DFT results

PET-OMAD-S (machine-learned potential) gives In₂GaBSb₄ (space group Pmm2) a softest optical mode frequency at q = 0 (negative if unstable) of 39.31 cm⁻¹.